When Ba3RhSe5 (space group P-1) is calculated with r²SCAN, the density is 5.36 g/cm³, the energy above competing phases is 57 meV/atom, the cohesive energy is 4.39 eV/atom and the states at Fermi level is 0.13 per eV per atom. When PbCuAsO₄ (space group P1̄) is calculated with r²SCAN+U, the density is 6.33 g/cm³ and the energy above competing phases is -2 meV/atom. When Ni₂GeS₄ (space group I4̄2m) is calculated with r²SCAN, the density is 4.058 g/cm³, the mean distance to the nearest neighbour is 2.181 Å, the lattice constant a is 5.132 Å, the lattice constant c is 9.890 Å and the mean distance from the Ni site to its 4 nearest neighbours is 2.169 Å. When a-Ge₂₄Ga₁₂Se₆₄ is calculated with r²SCAN+rVV10 (remark: a learned potential made the glass), the density is 4.40 g/cm³.